First-principles data

Ni(111) on Ga2O3(100) (β-gallia structure) by r2SCAN+rVV10 -> film–substrate separation 2.15 Å
monoclinic TlTiSnCl₆ in C2/c, No. 15 by r2SCAN+U+rVV10 -> energy above the convex hull 44 meV atom⁻¹, mass density 3.71 g/cm^3, SOC-corrected formation energy -1.432 eV atom⁻¹
tetragonal FeCu₅Ga₂ in P4/mmm, No. 123 by r2SCAN -> ρλ along the worst axis 13.1 ×10⁻¹⁶ Ω m², transport spin polarization 64 %
triclinic KNaCuSi₄O₁₀ in P1̄, No. 2 by r2SCAN -> energy above the convex hull 1 meV atom⁻¹, cohesion energy 5.72 eV atom⁻¹, mass density 2.90 g/cm^3; vs expt.: density = 2.75 g/cm³ (litidionite, triclinic)
orthorhombic CoSO₄ in Pmn2₁, No. 31 by HSE06 -> calculated direct band gap 4.71 eV
hexagonal RhCo₅ in P6̄2m, No. 189 by PBEsol -> bulk modulus B 241 GPa
rhombohedral ordered Cd₀.₈Zn₀.₂S(112̄0) slab in R3m, No. 160, top layer Cd₄ZnS₅, then Cd₄ZnS₅ by r2SCAN -> vertical relaxation of surface zinc (negative towards the centre of the slab) -0.71 Å
monoclinic MnCr₂Se₆ in C2/m, No. 12 by r2SCAN+rVV10 -> E_exfol 25.4 meV/Å², E_exf per atom 91 meV atom⁻¹, exfoliation energy from a more stable stacking 25.9 meV/Å², N(EF) of the monolayer 0.41 per eV per atom, monolayer WF 5.92 eV
Ti2Fe3P in P63/mmc, double counting: fixed, bands: pbesol, kelvin: 600 by PBEsol+DMFT at 600 K with a fixed double counting, paramagnetic -> band gap of the paramagnetic state from DMFT 0.0 eV, m*/m_band (DMFT) 2.13, Sommerfeld coefficient γ per formula unit from DMFT 68.2 mJ/(mol K²), maximum persistent local magnetic moment along one axis in the paramagnetic state (DMFT) 0.85 Bohr magnetons, largest DMFT instantaneous on-site magnetic moment (z component) 1.93 Bohr magnetons
BiBrTe/ZrNBr bilayer by r2SCAN+rVV10 with HSE06 band edges (remark: this method failed a lab check: barrier for holes) -> valence band offset Ev(ZrNBr) − Ev(BiBrTe) -1.097 eV
tetragonal VNi₃(001) on a tetragonal Ba₂OTe(001) substrate by r2SCAN+rVV10 -> minimum interfacial distance 2.75 Å, interfacial dipole 2.32 eV
cubic ZrCuPdAl in F4̄3m, No. 216 by LDA -> near-Fermi-level density of states (DOS, window half-width ≈ 0.2 eV) 0.397 states/eV per atom, ⟨vF⟩ 4.316 10⁵ m/s